Simulation summary

Nb₄RuBa₃LiO₁₅ in Pmc2₁, no. 26 was studied in DFT-r2SCAN, where its unit cell volume equals 640.8 Å³ and its number of atoms in the cell equals 48.

Within rev-vdW-DF2, HfSeTe in P3m1, no. 156 is found to have a cell volume (Z = 1) of 84.30 Å³ and a volume per atom of 28.10 Å³.

Mg₃Se₂Te in P3m1, no. 156 was studied in PET-OMat-S (machine-learned potential), where its unit cell volume (Z = 2) equals 352.0 Å³.

Co₂Na₂S₂Cl in I4/mmm, no. 139 was studied in r2SCAN+rVV10, where its volume of the conventional unit cell equals 250.3 Å³, its number of formula units Z equals 2 and its volume per atom equals 17.88 Å³.

IrCa₃Si₃ in Imm2, no. 44 was studied in DFT-r2SCAN, where its unit-cell volume (14 atoms) equals 319.8 Å³.

Within DFT-HSE06, NiCsF₃ in Pm-3m, no. 221 is found to have a volume of the conventional unit cell of 74.25 Å³, a number of formula units Z of 1 and a volume per atom of 14.85 Å³.

Within r2SCAN+D4, perovskite ScPrO₃ is found to have a volume of the conventional unit cell (20 atoms) of 261.2 Å³ and a volume per atom of 13.06 Å³.

BiHgCsF₆ in P312, no. 149 was studied in r2SCAN+D4, where its volume of the unit cell (9 atoms) equals 205.5 Å³ and its volume per atom equals 22.83 Å³.

Within DFT-PBEsol, Ag₂RuSc₃ in P4/mmm, no. 123 is found to have a cell volume of 108.8 Å³, a number of atoms in the cell of 6 and a volume per atom of 18.13 Å³.

Within DFT-PBEsol, Al₂GaBAs₄ in P3m1, no. 156 is found to have a cell volume V of 163.6 Å³ and a number of atoms in the cell of 8.

Within DFT-r2SCAN, Sc₅AsSe₄ in Immm, no. 71 is found to have a volume of the unit cell of 408.0 Å³ and a number of formula units Z of 2.

Within DFT-PBEsol, Zn₃Hg₅S₄Se₄ in Cm, no. 8 is found to have a cell volume V of 789.1 Å³ and a number of atoms in the cell of 32.